First-principles data

r2SCAN predicts that Mg2ScTaO6 (No. 146) (-0.75% equibiaxial strain in (0001)) has a minimum optical phonon frequency ω_min at the Γ point (imaginary modes negative) of 197.8 cm⁻¹, an average ε∞ of 3.998, a long-wavelength refractive index n∞ averaged over polarisation directions of 2.000 and a Δn (ne − no) of -0.022.
MACE-MPA-0 (machine-learned potential) gives HgBe3STe3 (No. 38) a minimum optical phonon frequency ω_min at the Γ point (imaginary modes negative) of 27.38 cm⁻¹.